| Crystal | Symmetry | System | Theory | Formation energy before relaxation [eV] | net magnetic moment change Δμ [μB] |
|---|---|---|---|---|---|
| W$_{2}$Ba$_{3}$O$_{9}$ | R-3m | neutral vacant W site ($\mathrm{Va_{W}}$), μ_W at the W-rich limit | r²SCAN | 18.97 | 2 |